DFT results

Compound; Space group; Functional; Result
Sc2MgAu4Ga; R-3m; r2SCAN; "elastic modulus c11 153 GPa; elastic modulus c12 106 GPa; elastic modulus c13 80.7 GPa; elastic modulus c33 166 GPa; elastic modulus c44 9.4 GPa; elastic modulus c14 -3.7 GPa"
Br₂NbO; C2; r2SCAN+rVV10; elastic modulus c46 -3.0 GPa
Nd6Mg23C; Fm-3m; r2SCAN; "elastic modulus c11 63.8 GPa; elastic modulus c12 31.9 GPa; elastic modulus c44 36.1 GPa"
As₅PSc₆; C2/m; r2SCAN; "elastic modulus c11 172 GPa; elastic modulus c12 48.2 GPa; elastic modulus c13 59.8 GPa; elastic modulus c22 172 GPa; elastic modulus c23 60.1 GPa; elastic modulus c33 160 GPa"
Mo₃Nb₄W₂; P3̄m1; r2SCAN; "elastic modulus c11 354 GPa; elastic modulus c12 173 GPa; elastic modulus c13 187 GPa; elastic modulus c33 340 GPa; elastic modulus c44 114 GPa; elastic modulus c14 28.6 GPa"
Sc2Nb3C4; C2/m; r2SCAN; elastic modulus c46 -11.7 GPa
C₂F₆MgO₆S₂; R3̄; r2SCAN+rVV10; "elastic modulus c11 39.6 GPa; elastic modulus c12 -1.6 GPa; elastic modulus c13 9.4 GPa; elastic modulus c33 42.5 GPa; elastic modulus c44 9.7 GPa; elastic modulus c14 0.6 GPa"
Ba3Al4O9; P-1; r2SCAN; "elastic modulus c45 -0.9 GPa; elastic modulus c46 -1.4 GPa; elastic modulus c56 6.7 GPa"